With r²SCAN+rVV10, we obtain for K2TeSe4 in C2/m, no. 12 an εs of 15.6.

Calculations on Cs2Hg3Sn2S8 in P-1, no. 2 with r²SCAN+rVV10 yield an εs of 11.1.